Compound, Space group, System, Method, Remark, Result
GeSi3O8, P3221, "Al on Si's site, site 6c at 0.23 0.5 0.68", r²SCAN with HSE06 band edges, further charges may be stable, E(-/0) - E_VBM 2.43 eV; E_CBM - E(-/0) 4.54 eV
MgSi, #62, -, r²SCAN, -, intensity reflection coefficient at 450 nm 58 %; intensity reflection coefficient at 550 nm 55 %; intensity reflection coefficient at 633 nm 51 %; intensity reflection coefficient at 650 nm 51 %